Simulation summary

* Ba2Ti3TaAs4O2 (space group Pmma): DFT (r2SCAN) surface energy of the lowest termination of the easiest face 0.62 J/m²